DFT results

We ran DFT (LDA) on ZnSnO3 (P4/mbm) and found that its cell volume V is 113.1 Å³ and its number of formula units Z is 2.

We ran DFT-PBEsol on Mn5Co3Ni6 (Cm) (remark: doubtful) and found that its cell volume V is 288.0 Å³ and its number of formula units Z is 2.